[r²SCAN] CeRhAs (space group Pnma): mean on site force constant (Ce) = 100 N/m, mean on site force constant (Rh) = 106 N/m, mean on site force constant (As) = 143 N/m